| Formula | Theory | Remark | Insulator density [g/cm³] | Insulator's optical permittivity |
|---|---|---|---|---|
| a-SiO<sub>2</sub>/MoTe<sub>2</sub> monolayer insulator-semiconductor interface | r²SCAN | a learned potential made the glass; this method failed its lab check | 2.308 | 2.179 |
| amorphous Hf0.9Sr0.1O1.9 on 4H-SiC | r²SCAN | a learned potential made the glass | 8.56 | 3.99 |